1. La-Fe-Bi compound La5Fe2Bi (Fmmm): r2SCAN hull distance 131 meV atom⁻¹, cohesive energy E_c 4.12 eV/atom, density of states at the Fermi level 0.61 per eV per atom, Sommerfeld parameter γ from the bare DOS at E_F 11.52 mJ/(mol K²), volumetric mass density 6.92 g/cm3, formation enthalpy with spin-orbit coupling -0.206 eV/atom
2. Ca2ScHfO6 (P21/c): r2SCAN hull distance 113 meV atom⁻¹, cohesive energy E_c 6.49 eV/atom, density of states at the Fermi level 0.73 per eV per atom, Sommerfeld parameter γ from the bare DOS at E_F 17.2 mJ/(mol K²), volumetric mass density 5.24 g/cm3, formation enthalpy with spin-orbit coupling -3.330 eV/atom
3. barium yttrium rhenium oxide Ba3Y2ReO9 (P-3m1): r2SCAN hull distance 6 meV atom⁻¹, cohesive energy E_c 6.23 eV/atom, density of states at the Fermi level 0.14 per eV per atom, Sommerfeld parameter γ from the bare DOS at E_F 4.8 mJ/(mol K²), volumetric mass density 6.60 g/cm3, formation enthalpy with spin-orbit coupling -3.065 eV/atom
4. vanadium molybdenum sulfide V3MoS8 (Cm): r2SCAN+rVV10 phonon entropy S_ph(50 K) 13 J/(mol K), phonon entropy S_ph(100 K) 56 J/(mol K), phonon entropy S_ph(200 K) 168 J/(mol K), phonon entropy S_ph(298 K) 262 J/(mol K), phonon entropy S_ph(600 K) 454 J/(mol K), phonon entropy S_ph(1000 K) 602 J/(mol K)
5. calcium bismuth nitride Ca4Bi2N (I4/mmm): r2SCAN+rVV10 hull distance 56 meV atom⁻¹, cohesive energy E_c 3.79 eV/atom, density of states at the Fermi level 0.41 per eV per atom, Sommerfeld parameter γ from the bare DOS at E_F 6.72 mJ/(mol K²), volumetric mass density 5.27 g/cm3, formation enthalpy with spin-orbit coupling -1.121 eV/atom
6. Ba-Pt-Sn-Bi compound Ba2Pt4SnBi3 (P-4m2): r2SCAN+rVV10 hull distance 34 meV atom⁻¹, cohesive energy E_c 4.71 eV/atom, density of states at the Fermi level 0.55 per eV per atom, Sommerfeld parameter γ from the bare DOS at E_F 13.0 mJ/(mol K²), volumetric mass density 11.72 g/cm3, formation enthalpy with spin-orbit coupling -0.632 eV/atom
7. calcium palladium antimonide Ca3Pd8Sb (R3m): r2SCAN hull distance 92 meV atom⁻¹, cohesive energy E_c 4.05 eV/atom, density of states at the Fermi level 0.60 per eV per atom, Sommerfeld parameter γ from the bare DOS at E_F 17.0 mJ/(mol K²), volumetric mass density 8.05 g/cm3, formation enthalpy with spin-orbit coupling -0.584 eV/atom
8. Ca-Zn-In compound CaZnIn3 (I4mm): r2SCAN hull distance 26 meV atom⁻¹, cohesive energy E_c 2.49 eV/atom, density of states at the Fermi level 0.18 per eV per atom, Sommerfeld parameter γ from the bare DOS at E_F 2.15 mJ/(mol K²), volumetric mass density 6.04 g/cm3
9. WB (Pnma): r2SCAN, harmonic, at constant volume C_V(298 K) from r2SCAN harmonic phonons 37.4 J/(mol K); vs lab value: WB (I41/amd): heat capacity = 33.52 J/(mol K) (298.16 K)
10. barium metatantalate (BaTa2O6) (P63/mcm): r2SCAN, harmonic r2SCAN first phonon gap ω_top/ω_bottom (no gap = 1) 1.18, zero-point vibrational energy (ZPVE) from the r2SCAN meta-GGA 65.0 meV atom⁻¹, S_vib(298 K, r2SCAN) 207.9 J/(mol K)
11. strontium iridium boride Sr3Ir8B6 (Fmmm): r2SCAN hull distance 9 meV atom⁻¹, cohesive energy E_c 6.49 eV/atom, density of states at the Fermi level 0.20 per eV per atom, Sommerfeld parameter γ from the bare DOS at E_F 8.0 mJ/(mol K²), volumetric mass density 12.87 g/cm3, formation enthalpy with spin-orbit coupling -0.613 eV/atom
12. francium cesium hydride Fr2CsH3 (P-3m1), element: H: r2SCAN, harmonic, at constant volume C_V(298 K) from r2SCAN harmonic phonons 124.8 J/(mol K)
13. scandium titanium gallium carbide Sc2Ti4Ga3C3 (C2/c): r2SCAN hull distance 18 meV atom⁻¹, cohesive energy E_c 5.68 eV/atom, density of states at the Fermi level 0.33 per eV per atom, Sommerfeld parameter γ from the bare DOS at E_F 9.5 mJ/(mol K²), volumetric mass density 5.07 g/cm3
14. aluminum chromium tungsten oxide AlCrW2O8 (P2/c): r2SCAN+U phonon entropy S_ph(50 K) 8 J/(mol K), phonon entropy S_ph(100 K) 36 J/(mol K), phonon entropy S_ph(200 K) 110 J/(mol K), phonon entropy S_ph(298 K) 185 J/(mol K), phonon entropy S_ph(600 K) 356 J/(mol K), phonon entropy S_ph(1000 K) 500 J/(mol K)
15. MnCu4Al5 (P4/mmm): PBEsol+DMFT electronic specific heat coefficient 28.48 mJ/(mol K²)
16. RuSbTe (Pmn21): r2SCAN hull distance 94 meV atom⁻¹, cohesive energy E_c 3.99 eV/atom, density of states at the Fermi level 0.47 per eV per atom, Sommerfeld parameter γ from the bare DOS at E_F 3.33 mJ/(mol K²), volumetric mass density 8.58 g/cm3, formation enthalpy with spin-orbit coupling -0.279 eV/atom; vs lab value: RuSbTe (arsenopyrite type, P21/c): density = 8.87 g/cm³ (298 K, X-ray density)
17. Hf-Co compound Hf2Co (I4/mcm): PBEsol+DMFT electronic specific heat coefficient 8.478 mJ/(mol K²)
18. HfTaNbWC4 (Cm): PBEsol+DMFT electronic specific heat coefficient 5.864 mJ/(mol K²)
19. PaHCl2 (R3m): r2SCAN+rVV10 hull distance 0.0 meV atom⁻¹, cohesive energy E_c 4.56 eV/atom, density of states at the Fermi level 0.04 per eV per atom, Sommerfeld parameter γ from the bare DOS at E_F 0.36 mJ/(mol K²), volumetric mass density 6.04 g/cm3, formation enthalpy with spin-orbit coupling -1.584 eV/atom
20. Ba-Ni-Sn compound BaNi4Sn12 (Im-3): r2SCAN hull distance 43 meV atom⁻¹, cohesive energy E_c 3.69 eV/atom, density of states at the Fermi level 0.45 per eV per atom, Sommerfeld parameter γ from the bare DOS at E_F 18.2 mJ/(mol K²), volumetric mass density 7.52 g/cm3, formation enthalpy with spin-orbit coupling -0.177 eV/atom
21. palladium platinum telluride PdPtTe2 (Pmmm): PBEsol+DMFT electronic specific heat coefficient 1.564 mJ/(mol K²)
22. calcium platinum silicide CaPt2Si4 (Pnma): r2SCAN hull distance 106 meV atom⁻¹, cohesive energy E_c 5.21 eV/atom, density of states at the Fermi level 0.10 per eV per atom, Sommerfeld parameter γ from the bare DOS at E_F 1.54 mJ/(mol K²), volumetric mass density 7.99 g/cm3, formation enthalpy with spin-orbit coupling -0.618 eV/atom
23. nickel bromide (NiBr2) (R-3m): r2SCAN+U+rVV10 molar heat capacity at constant volume at 50 K 26.1 J/(mol K), molar heat capacity at constant volume at 100 K 53.4 J/(mol K), molar heat capacity at constant volume at 200 K 68.1 J/(mol K), molar heat capacity at constant volume at 298 K 71.7 J/(mol K), molar heat capacity at constant volume at 600 K 74.1 J/(mol K), molar heat capacity at constant volume at 1000 K 74.4 J/(mol K); vs lab value: heat capacity = 75.4 J/(mol K) (298.15 K)
24. Sc-Mg compound Sc5Mg3 (Cmmm): r2SCAN hull distance 51 meV atom⁻¹, cohesive energy E_c 3.14 eV/atom, density of states at the Fermi level 1.11 per eV per atom, Sommerfeld parameter γ from the bare DOS at E_F 20.88 mJ/(mol K²), volumetric mass density 2.59 g/cm3
25. Fe-Ni-Ir compound FeNi5Ir2 (Pbam): r2SCAN hull distance 50 meV atom⁻¹, cohesive energy E_c 5.30 eV/atom, density of states at the Fermi level 0.91 per eV per atom, Sommerfeld parameter γ from the bare DOS at E_F 17.20 mJ/(mol K²), volumetric mass density 12.91 g/cm3, formation enthalpy with spin-orbit coupling -0.030 eV/atom
26. La-Mn-Pt compound LaMnPt2 (R-3m): r2SCAN hull distance 39 meV atom⁻¹, cohesive energy E_c 5.61 eV/atom, density of states at the Fermi level 0.36 per eV per atom, Sommerfeld parameter γ from the bare DOS at E_F 3.40 mJ/(mol K²), volumetric mass density 11.44 g/cm3, formation enthalpy with spin-orbit coupling -0.943 eV/atom
27. Ag5AuF2 (I4/mmm): r2SCAN hull distance 28 meV atom⁻¹, cohesive energy E_c 3.07 eV/atom, density of states at the Fermi level 0.16 per eV per atom, Sommerfeld parameter γ from the bare DOS at E_F 2.96 mJ/(mol K²), volumetric mass density 10.54 g/cm3, formation enthalpy with spin-orbit coupling -0.625 eV/atom
28. Pt-Co-Ni compound PtCo4Ni (P3m1): PBEsol+DMFT electronic specific heat coefficient 118.92 mJ/(mol K²)
29. MgAl2SiN4 (Pc): r2SCAN, harmonic S_vib(298 K, r2SCAN) 81.6 J/(mol K), highest zone-centre mode frequency from r²SCAN, neglecting LO–TO splitting 853 1/cm, frequency of the most unstable phonon mode from r2SCAN (negative, or 0 if all modes are stable) 0 1/cm, lowest optical phonon frequency ω_opt(Γ) in r2SCAN (< 0 if imaginary) 225 1/cm, ⟨ω_ph⟩ (r2SCAN) 531 1/cm, zero-point vibrational energy (ZPVE) from the r2SCAN meta-GGA 98.8 meV atom⁻¹
30. scandium iridium silicide ScIr2Si4 (Pnma): r2SCAN hull distance 37 meV atom⁻¹, cohesive energy E_c 6.07 eV/atom, density of states at the Fermi level 0.20 per eV per atom, Sommerfeld parameter γ from the bare DOS at E_F 3.36 mJ/(mol K²), volumetric mass density 8.58 g/cm3, formation enthalpy with spin-orbit coupling -0.785 eV/atom
31. Mn-Au-Zn compound MnAu4Zn (C2/m): r2SCAN hull distance 21 meV atom⁻¹, cohesive energy E_c 3.28 eV/atom, density of states at the Fermi level 0.30 per eV per atom, Sommerfeld parameter γ from the bare DOS at E_F 4.20 mJ/(mol K²), volumetric mass density 15.19 g/cm3, formation enthalpy with spin-orbit coupling -0.225 eV/atom
32. Ti3Se2Te4 (P-6m2): PBEsol+DMFT electronic specific heat coefficient 6.561 mJ/(mol K²)